DFT results

* hexagonal YbAgGe (ytterbium silver germanide) (P-62m): AM05 E_f -0.5 eV per atom
* monoclinic In4BiTe2 (indium bismuth telluride) (C2/m): r2SCAN+rVV10 DOS at the Fermi level (SOC included) 0.31 per eV per atom
* monoclinic ScV5Si5 (scandium vanadium silicide) (C2/m): DFT (r2SCAN) d(log moment)/d(log volume) 14.5, bulk modulus −V(∂P/∂V) 150 GPa
* monoclinic Sr-Sc-Bi compound Sr3Sc2Bi4 (C2/m): r2SCAN+rVV10 imaginary part of the interband dielectric function at 0.5 eV 4.3, imaginary part of the interband dielectric function at 0.75 eV 4.1, imaginary part of the interband dielectric function at 1 eV 3.7, imaginary part of the interband dielectric function at 1.25 eV 8.6, imaginary part of the interband dielectric function at 1.5 eV 8.6, imaginary part of the interband dielectric function at 2 eV 8.5
* SmZnTl (P63/mmc), (11-21) surface, ending in half a plane of ZnTl over Sm: DFT (r2SCAN) work function φ 3.6 eV
* monoclinic K3Bi2(AsO4)3 (C2/c): DFT (r2SCAN) me* (8° from [001]) 0.94 m₀, electron effective mass along [010] 0.98 m₀, electron effective mass at 8° from the normal to the bc plane 4.3 m₀
* α-PrB3O6(10-1) surface, 2 O termination above B: DFT (r2SCAN) out-of-plane displacement of outer oxygen atoms (positive away from the slab centre) -0.11 Å
* tetragonal SnO (tin oxide) (P4/nmm), antimony interstitial migration, tetragonal, q = -1: DFT (r2SCAN) migration energy for two-dimensional diffusion in the (0 0 1) plane 0.68 eV, upper-bound migration barrier for 3D percolation 1.33 eV
* trigonal ordered Rb0.5K2.5P (P3m1), -0.75% isotropic strain within the (0001) plane: PET-OMat-S+D3(BJ) (machine-learned potential) lowest Γ-point phonon frequency excluding acoustic modes (imaginary reported as negative) 53.38 1/cm
* orthorhombic Hg2Ge2SeS (Fmm2): DFT-PBEsol E_f -0.1 eV per atom
* cubic Mn-Ni compound MnNi7 (Fm-3m), under 4 GPa pressure: hybrid DFT (HSE06) DOS near EF (about ±0.2 eV) 0.341 states/eV per atom, spin polarization ratio near the Fermi energy -27.64 %, maximum local spin moment 3.887 μ_B
* Mn3CdGe2 (P6/mmm): DFT-PBEsol bulk modulus 109 GPa
* alpha-quartz GeO2 (P3121), N on O's site next to interstitial H: hybrid DFT (HSE06) M_tot (q = +2) 0 μ_B, M_tot (q = +1) 1 μ_B, M_tot (q = 0) 0 μ_B
* Au7Sn (Fm-3m): r2SCAN+SOC E_f 0.0 eV per atom
* K2NiF4-type Ca2GeO4 (I4/mmm), nickel atom occupying a germanium lattice site (Ni(Ge)), at the chemical potential limit most favorable to the defect: r2SCAN with HSE06 band edges (remark: further charges may be stable) defect formation energy ΔHD,q (q = 0, EF = EV) 0.18 eV, defect formation energy ΔHD,q (q = -1, EF = EV) 2.08 eV, defect formation energy ΔHD,q (q = -2, EF = EV) 4.71 eV
* BiVO4(001) (Pbcn) covered by CsCuO(110) (Cmcm): r2SCAN+rVV10 with HSE06 band edges VBO (CsCuO − BiVO4) 2.93 eV, CBO (CsCuO − BiVO4) 1.57 eV